BeCd3S4 in No. 215
functional: r²SCAN
unit-cell edge length a: 5.620 Å
ρ_calc: 4.438 g/cc
mean nearest-neighbour distance: 2.300 Å

cation-ordered rock-salt Li3NbO4, Nb(i)
functional: HSE
charge-state transition level (5+/4+) referenced to the VBM: 2.86 eV
charge-state transition level (5+/4+) under the CBM: 2.78 eV
charge-state transition level (3+/2+) referenced to the VBM: 3.76 eV
charge-state transition level (3+/2+) under the CBM: 1.88 eV

Cs4RbCuO2Te in No. 123, lattice fixed to that of Cs4RbCuO2Se
functional: GGA-PBEsol
remark: without LO-TO splitting
highest Γ-point phonon frequency: 625 cm⁻¹

monolayer PbI2 on CoSi2(111)
functional: r²SCAN+rVV10
energy per unit area to separate the interface into unrelaxed slabs: 0.246 J/m²
vertical separation dz at the interface: 3.384 Å
contact work function: 5.214 eV
vacuum level change (sheet-covered minus bare surface): -0.355 eV